Computed values

AgAlTe2(110) (I-42d)/Bi2O2S(021) (Pnnm) heterojunction; r2SCAN+rVV10 with HSE06 band edges; valence band step from Bi2O2S to AgAlTe2: 0.98 eV
InTaO4(010) (P2/c)/NiTiO3(10-11) (R-3) heterojunction; r2SCAN+rVV10 with HSE06 band edges; valence band step from NiTiO3 to InTaO4: -0.670 eV; conduction band step from NiTiO3 to InTaO4: 0.523 eV
GeO2(01-11) (P3121)/Bi4Ge3O12(100) (I-43d) heterojunction, lattice match 2; r2SCAN+rVV10 with HSE06 band edges; valence band step from Bi4Ge3O12 to GeO2: -2.34 eV; conduction band step from Bi4Ge3O12 to GeO2: -1.49 eV
F-43m GaSb(110) on F-43m ZnTe(110); r2SCAN+rVV10 with HSE06 band edges; valence band step from ZnTe to GaSb: 0.79 eV [lab value: the interface of GaSb with ZnTe: valence band offset 0.34 eV (in size, crystalline ZnTe on GaSb(110), photoemission)]
GaP(100) (F-43m)/ZnAl2Te4(100) (I-4) heterojunction; r2SCAN+rVV10 with HSE06 band edges; valence band step from ZnAl2Te4 to GaP: -0.349 eV; conduction band step from ZnAl2Te4 to GaP: -0.332 eV
Fm-3m PbSe(100) on Pbam PbZrO3(001); r2SCAN+rVV10 with HSE06 band edges; valence band step from PbZrO3 to PbSe: 1.98 eV; conduction band step from PbZrO3 to PbSe: -1.24 eV
Si(110) (Fd-3m)/Ba2TiO4(10-1) (P21/c) heterojunction; r2SCAN+rVV10 with HSE06 band edges; valence band step from Ba2TiO4 to Si: 3.57 eV; conduction band step from Ba2TiO4 to Si: -1.08 eV
Fm-3m ScN(100) on P-4m2 AlInP2(112) [zincblende (110)]; r2SCAN+rVV10 with HSE06 band edges; valence band step from AlInP2 to ScN: -0.162 eV; conduction band step from AlInP2 to ScN: -1.43 eV
Fm-3m NaCl(110) on I4mm BaSrTi2O6(100) [perovskite (110)], fit 2; r2SCAN+rVV10 with HSE06 band edges; valence band step from BaSrTi2O6 to NaCl: -1.87 eV; conduction band step from BaSrTi2O6 to NaCl: 1.51 eV
PbSe(100) (Fm-3m)/CaAgAs(10-10) (P-62m) heterojunction, lattice match 2; r2SCAN+rVV10 with HSE06 band edges; valence band step from CaAgAs to PbSe: -0.920 eV
YCuO2(11-20) (P63/mmc)/SrH2(001) (Pnma) heterojunction, lattice match 2; r2SCAN+rVV10 with HSE06 band edges; valence band step from SrH2 to YCuO2: 0.0168 eV; conduction band step from SrH2 to YCuO2: -0.265 eV
SrO(100) (Fm-3m)/KPrO2(0001) (R-3m) heterojunction, lattice match 2; r2SCAN+rVV10 with HSE06 band edges (remark: 4f levels left out); valence band step from KPrO2 to SrO: -1.74 eV; conduction band step from KPrO2 to SrO: -1.99 eV
ZnGeAs2(110) (I-42d)/SrN2O6(110) (Pa-3) heterojunction; r2SCAN+rVV10 with HSE06 band edges; valence band step from SrN2O6 to ZnGeAs2: 4.47 eV; conduction band step from SrN2O6 to ZnGeAs2: -0.291 eV
F-43m TbNiSb(110) on I-42d CuInSe2(101); r2SCAN+rVV10 with HSE06 band edges (remark: 4f levels left out); valence band step from CuInSe2 to TbNiSb: 0.763 eV; conduction band step from CuInSe2 to TbNiSb: 0.469 eV
SrCl2(111) (Fm-3m)/Er2O2Se(0001) (P-3m1) heterojunction; r2SCAN+rVV10 with HSE06 band edges (remark: 4f levels left out); valence band step from Er2O2Se to SrCl2: -3.14 eV; conduction band step from Er2O2Se to SrCl2: 0.535 eV
P4/nmm LaSF(001) on R-3m Ba3V2O8(0001); r2SCAN+rVV10 with HSE06 band edges; valence band step from Ba3V2O8 to LaSF: -0.70 eV; conduction band step from Ba3V2O8 to LaSF: -3.69 eV